Computed values

[r2SCAN meta-GGA] Os1 Re8 Ru1 [Amm2]: bulk modulus = 390 GPa
[r2SCAN meta-GGA] As5 Cu4 Sc2 [I4/mmm]: bulk modulus = 103 GPa
[GGA-PBEsol] Mg4AuCu2Ga [R-3m]: bulk modulus = 74 GPa
[r2SCAN meta-GGA] Ba2 Mn1 O6 Ti1 [R3m]: bulk modulus = 131 GPa
[r2SCAN meta-GGA] Ba4Ir2Ga3 [C2/m]: bulk modulus = 37 GPa
[r2SCAN meta-GGA] SrCaAlTaO6 [Pc]: bulk modulus = 188 GPa
[r2SCAN+rVV10] C₈H₁₃ClN₄O₃ [C2]: bulk modulus = 24 GPa
[r2SCAN meta-GGA] Mn1 Mo4 Si3 [I4/mcm]: bulk modulus = 229 GPa
[r2SCAN meta-GGA] O4 Sc1 Ta1 [C2/c]: bulk modulus = 173 GPa
[GGA-PBEsol] Ba1 Si1 Sr1 [F-43m]: bulk modulus = 25 GPa
[r2SCAN meta-GGA] Au1 Ni2 Sc2 [P4/mbm]: bulk modulus = 123 GPa
[r2SCAN meta-GGA] Fe1 Pt4 [C2]: bulk modulus = 246 GPa
[r2SCAN meta-GGA] Ni5 Zn1 [P6₃/mcm]: bulk modulus = 196 GPa
[r2SCAN meta-GGA] BaMgPd2Zn2 [P-3m1]: bulk modulus = 61 GPa
[r2SCAN meta-GGA] Zn3WN4 [Pmn21]: bulk modulus = 162 GPa
[r2SCAN meta-GGA] La3Co4Ge4 [I-43m]: bulk modulus = 96 GPa